formula  method  remark  volumetric mass density of the gate dielectric [g cm⁻³]  high-frequency dielectric constant of the insulator
amorphous Zr0.9Mg0.1O1.9 on monolayer MoS2  DFT (r2SCAN)  a learned potential made the glass; this method failed its lab check  5.199  4.479
Al₀.₅B₀.₅O₀.₆N₀.₆ on a Si substrate  DFT (r2SCAN)  a learned potential made the glass; this method failed its lab check  2.333  2.924